## Co2O [Pnnm]
DFT (PBEsol) results
V/N: 10 Å³/atom

## zincblende BeTe
hybrid DFT (HSE06) results
theoretical minimum direct band gap: 4.49 eV
experiment: smallest direct gap 4.1 eV (zinc blende, 300 K, optical reflection)

## trigonal Cs₃SrCu₂Br₉ [No. 164]
r²SCAN+rVV10 results
distance to the convex hull: 56 meV atom⁻¹
E_coh: 3.18 eV atom⁻¹
calculated density: 4.67 g/cm³

## Y3NiAl3Ge2 [P-62m]
DFT (r2SCAN) results
superconducting Tc (mu* = 0.10): 0.93 K
superconducting Tc (mu* = 0.16): 0.13 K